Simulation summary

Crystal	Symmetry	Functional	Remark	Result
Zn(10-10)/1L MoTe2 junction	-	r2SCAN+rVV10	-	change of vacuum level on adding the sheet -0.026 eV
Ca2NiSi	No. 160	r2SCAN+rVV10	-	states at the Fermi level per eV per atom of its element (Ca 3d) 0.38; states at the Fermi level per eV per atom of its element (Ni 3d) 0.53; states at the Fermi level per eV per atom of its element (Si 3p) 0.68
BaIn2As	P4mm	r2SCAN+rVV10	-	quadrupole coupling size (In) 103 MHz; highest NQR line (In) 16.9 MHz; field gradient Vzz (As) 3.10 ×10²¹ V/m²; field gradient's asymmetry (As) 0.00; quadrupole coupling size (As) 23.3 MHz; highest NQR line (As) 11.7 MHz
Cu2CdGeTe4	I-42m	r2SCAN+rVV10	without LO-TO splitting	highest zone-center phonon 227 cm-1